We ran rev-vdW-DF2 on BaY in Pmmn (remark: doubtful: it includes the strain energy of another functional's geometry) and found that its ΔEf is 0.2 eV/atom.
We ran r2SCAN on Ca2Pd3Al in R-3m and found that its ΔEf is -0.8 eV/atom.
We ran r2SCAN on Na4Y3InO8 in R-3m and found that its ΔEf is -2.7 eV/atom.
We ran r2SCAN on ordered Hf2.5Zr1.5N in Ibam and found that its ΔEf is -0.7 eV/atom.
We ran r2SCAN on HfFeSi in Pnma and found that its ΔEf is -0.7 eV/atom.
We ran PET-OMat-S (machine-learned potential) on K3Ag2AuAs2 in P21/m and found that its ΔEf is -0.4 eV/atom.
We ran SevenNet-0 (machine-learned potential) on ordered GaAs0.4Sb0.6 in Cm and found that its ΔEf is -0.2 eV/atom.
When K3Y3PaS8 in R-3m is calculated with r2SCAN+rVV10, the ΔEf is -2.1 eV/atom.